First-principles data

strained cells' levels (r²SCAN, without spin-orbit coupling) predicts that CuTeCl5 [P-1] has an electrons' deformation potential of 2.2 eV.
strained cells' levels (r²SCAN, without spin-orbit coupling) gives zircon-type LuVO4 [I41/amd] an electrons' deformation potential of 0.9 eV.